First-principles data

According to SCAN+rVV10, trigonal Al$_2$Pt$_2$LaAg (P$\bar{3}$m1) has a cell volume of 112.9 Å³, a number of atoms in the cell of 6 and a volume per atom of 18.82 Å³.
At the DFT (r2SCAN) level, ilmenite SnTiO$_3$ shows a cell volume (hexagonal axes, 30 atoms) of 482.7 Å³.
According to PET-OMat-S+D3(BJ) (machine-learned potential), orthorhombic PbCd$_4$S$_3$Se$_2$ (Imm2) has a cell volume of 570.1 Å³ and a number of formula units Z of 2.
According to PET-MAD-S 1.6 (machine-learned potential), InAl7As7P (Cm) has a cell volume of 743.3 Å³ and a number of atoms in the cell of 32.
According to hybrid DFT (HSE06), tetragonal Cu$_2$ScLiSb$_2$ (P$\bar{4}$m2) has a cell volume (6 atoms) of 115.6 Å³ and a volume per atom of 19.27 Å³.
According to DFT (PBE), orthorhombic SnMgO$_2$ (Ama2) has a cell volume of 506.0 Å³ and a number of atoms in the cell of 32.
At the hybrid DFT (HSE06) level, orthorhombic Ni$_2$CuY$_6$Mg$_3$ (Cmmm) shows a cell volume (24 atoms) of 577.6 Å³.
According to DFT (r2SCAN), Ni2Cu2Al3 (I4mm) has a cell volume of 168.9 Å³ and a number of formula units Z of 2.